When rhombohedral CoThF6 [No. 148] is calculated with r2SCAN+U, the μ_0M_s is 0.27 T.
We ran r²SCAN on tetragonal CoPdCu [No. 129] and found that its μ_0M_s is 0.66 T and its P(EF) is -65 %.
When orthorhombic Ca6Rh2Pd [No. 71] is calculated with r²SCAN, the μ_0M_s is 0.014 T and the P(EF) is 12 %.
We ran r2SCAN+U on SrCaFeSnO6 [F-43m] and found that its μ_0M_s is 0.38 T and its P(EF) is 100 %.